First-principles data

We ran r²SCAN on Li2GeSiS4 (Pmn21) and found that its volume of the unit cell is 325.9 Å³, its number of formula units Z is 2 and its volume per atom is 20.37 Å³.
We ran SevenNet-l3i5 (machine-learned potential) on sodium rhodium fluoride (NaRhF6) (R-3, #148) and found that its volume of the unit cell (hexagonal axes, Z = 3) is 373.2 Å³ and its volume per atom is 15.55 Å³.